Computed values

We ran PBEsol on YOs₂Si₂ (yttrium osmium silicide) in I4/mmm and found that its volume of the unit cell is 164.0 Å³ and its number of atoms in the cell is 10.
When the Ag-Ir-Cu compound Ag₄IrCu in I422 is calculated with PET-OMat-S (machine-learned potential), the cell volume V (Z = 2) is 208.1 Å³.
When hcp Sn is calculated with TPSS, the volume of the conventional unit cell is 53.81 Å³ and the number of atoms in the cell is 2.
We ran LDA on CsCl-type RuGa and found that its cell volume V (2 atoms) is 26.16 Å³ and its volume per atom is 13.08 Å³.
We ran MACE-MPA-0 (machine-learned potential) on NaVO₂ (sodium vanadium oxide) in C2/m and found that its conventional cell volume (8 atoms) is 89.78 Å³.
When Zr₃N (zirconium nitride) in R3̄c is calculated with r²SCAN, the cell volume V (hexagonal axes, 24 atoms) is 437.8 Å³ and the volume per atom is 18.24 Å³.
When the Zr-V-Al compound ZrVAl₂ in I4/mmm is calculated with HSE06, the unit-cell volume (Z = 2) is 133.2 Å³.
When the Ta-Mo-Pt compound Ta₂MoPt in Fm3̄m is calculated with LAK, the unit cell volume (16 atoms) is 275.6 Å³ and the volume per atom is 17.23 Å³.
We ran PBE+D3 on Rb₂CuVS₄ (rubidium copper vanadium sulfide) in Fddd and found that its conventional cell volume (Z = 8) is 1647 Å³.
When Ta₈Ni₃C (tantalum nickel carbide) in P422 is calculated with MACE-MPA-0 (machine-learned potential), the conventional cell volume is 180.9 Å³ and the number of formula units Z is 1.
When Mn₂VO₃(PO₄) in Cm is calculated with r²SCAN+U, the unit cell volume (22 atoms) is 265.1 Å³ and the volume per atom is 12.05 Å³.
When Fr₂RbLaF₆ (francium rubidium lanthanum fluoride) in Fm3̄m is calculated with r²SCAN, the volume of the conventional unit cell (40 atoms) is 994.0 Å³.
We ran r²SCAN on BaEu₂NiO₅ (barium europium nickel oxide) in Immm and found that its unit-cell volume (18 atoms) is 254.1 Å³.
When Cs₂ZnZrSe₄ (cesium zinc zirconium selenide) in Fddd is calculated with r²SCAN+rVV10, the cell volume V is 2250 Å³ and the number of formula units Z is 8.
We ran r²SCAN on Y₃Co₁₃B₂ (yttrium cobalt boride) in P6/mmm and found that its volume of the unit cell (Z = 1) is 230.2 Å³ and its volume per atom is 12.79 Å³.
We ran r²SCANh on OsO2 in P42/mnm and found that its unit cell volume is 64.32 Å³ and its number of formula units Z is 2.
When Ga₃AlSbP₂N in Pmm2 is calculated with MACE-MPA-0 (machine-learned potential), the volume of the conventional unit cell (8 atoms) is 155.6 Å³.
When the Sr-Al-Sn compound SrAlSn in P3m1 is calculated with r²SCAN, the cell volume (3 atoms) is 88.02 Å³.
We ran HSE06 on the Mg-Pd-In compound Mg₃Pd₄In₂ in P3̄m1 and found that its unit cell volume is 154.2 Å³, its number of formula units Z is 1 and its volume per atom is 17.13 Å³.
When Sc₂NaAgTe₄ (scandium sodium silver telluride) in Ima2 is calculated with r²SCAN, the unit-cell volume (32 atoms) is 891.7 Å³ and the volume per atom is 27.87 Å³.
We ran r²SCAN on BaCu2Al in P63/mmc and found that its volume of the conventional unit cell is 183.8 Å³ and its number of atoms in the cell is 8.
When the Co-Ni-Ru compound Co₂Ni₂Ru₃ in Cm is calculated with SevenNet-0 (machine-learned potential), the volume of the unit cell (Z = 2) is 170.7 Å³ and the volume per atom is 12.19 Å³.
We ran r²SCAN on HfNb2Pd in P4mm and found that its unit cell volume (4 atoms) is 72.24 Å³.
When Y₂AlN₃ (yttrium aluminum nitride) in C2/m is calculated with MACE-MPA-0 (machine-learned potential), the unit cell volume (Z = 4) is 315.9 Å³.
When Ru3PtAl4 in Pmmm is calculated with OFR2, the cell volume (Z = 1) is 106.8 Å³ and the volume per atom is 13.36 Å³.
We ran r²SCAN on the Fe-Ir-Zn compound FeIr₃Zn₂ in Cmmm and found that its conventional cell volume (Z = 4) is 323.6 Å³ and its volume per atom is 13.48 Å³.
When CsNaCd₃O₄ (cesium sodium cadmium oxide) in Cm is calculated with HSE06, the unit-cell volume (Z = 2) is 317.3 Å³.
When vacancy-ordered double perovskite Cs₂RhCl₆ is calculated with r²SCAN+rVV10, the unit cell volume is 1028 Å³ and the number of atoms in the cell is 36.
When Cs2SrMgBi2 in Pccm is calculated with r²SCAN+rVV10, the unit cell volume (Z = 2) is 518.8 Å³.
We ran MACE-MPA-0+D3(BJ) (machine-learned potential) on Al₂S₃ (aluminum sulfide) in Cc and found that its cell volume V is 423.7 Å³, its number of formula units Z is 4 and its volume per atom is 21.19 Å³.
When Rb₂AuCl (rubidium gold chloride) in P4/mmm is calculated with PET-OMat-S (machine-learned potential), the volume of the unit cell (4 atoms) is 138.2 Å³ and the volume per atom is 34.56 Å³.
When FeSeS in Pmn21 is calculated with PBE, the cell volume (6 atoms) is 90.51 Å³ and the volume per atom is 15.09 Å³.